Simulation summary

Task: estimate the PBE result for Ca2V12As4P3 (P-6).
Answer: unit cell volume (21 atoms) 310.4 Å³

Task: estimate the LDA result for Mn₂Co₃Fe₅ (#123).
Answer: unit-cell volume (10 atoms) 103.7 Å³ and volume per atom 10.37 Å³

Task: estimate the PET-OMAD-S (machine-learned potential) result for Pt₅PdHf₂ (#139).
Answer: unit cell volume 251.6 Å³ and number of atoms in the cell 16

Q: What does r2SCAN give for CoNb₄Si (#124)?
A: The volume of the conventional unit cell (Z = 2) is 191.2 Å³.

Task: estimate the rigid-ion Morse (force field) result for Ti₂CaBaO₆ (#123).
Answer: cell volume V 121.1 Å³ and number of formula units Z 1

Q: What does r2SCAN+D3(BJ) give for Bi (#129) (remark: doubtful)?
A: The unit-cell volume (2 atoms) is 67.59 Å³ and the volume per atom is 33.80 Å³.

Q: What does SevenNet-0 (machine-learned potential) give for SrSO₃ (#11)?
A: The volume of the conventional unit cell is 145.6 Å³ and the number of formula units Z is 2.

Q: What does PBEsol give for α-PbO2-type SnO₂?
A: The volume of the conventional unit cell is 143.6 Å³ and the number of formula units Z is 4.